First-principles data

When Ba4SnAs4 (space group P42/nmc) is calculated with r2SCAN+rVV10, the hull distance is 24 meV atom⁻¹, the cohesive energy (E_coh) is 3.92 eV per atom, the ρ is 5.10 g/cm^3 and the formation energy with SOC is -1.189 eV per atom.